Computed values

| formula | space group | system | theory | result |
|---|---|---|---|---|
| Ca₂N₂At | C2/c, #15 | - | HSE06 | size of the largest magnetic moment inside any nitrogen atomic sphere 0.16 μB |
| MgSr₂Sb₂ | Cmc2₁, #36 | - | HSEsol | calculated Eg (direct) 1.619 eV |
| L11 CuPt | - | at 300 K | r2SCAN | median mean free path of heat-carrying phonons 12 nm; median group speed of heat-conducting phonon modes 2.1 km s⁻¹; τ_median of heat-conducting phonons 4.7 ps |
| Na2LiGaAs2 | Cmce | - | r2SCAN | Pugh's ductility index (B/G) 1.47; P-wave velocity VP 4.40 km s⁻¹; speed of sound (transverse waves) 2.63 km s⁻¹; average sound speed v_avg 2.91 km s⁻¹; θ_Debye 316 K; minimal lattice thermal conductivity (k_min) 0.72 W/mK |